compound & space group & theory & result \\
\hline
Ba$_{3}$Cu$_{11}$ & Immm & DFT-r2SCAN & DOS at the Fermi level 0.40 per eV per atom \\
AcCo2O6 & C2/m & r2SCAN+U & first-neighbor distance r(Co–O) 1.82 Å; first-neighbor distance r(Ac–O) 2.50 Å \\